Calculations on orthorhombic La2CuO4 with G₀W₀@HSE06 yield a smallest direct QP gap between same-spin bands from one-shot GW on HSE06 of 4.24 eV, a CBM spin splitting ΔE_CBM (G₀W₀/HSE06) of 0.00 eV, a QP energy gap Eg from HSE06-based G0W0 of 4.08 eV and an exchange splitting of the valence band maximum from G0W0 on top of HSE06 of 0.00 eV.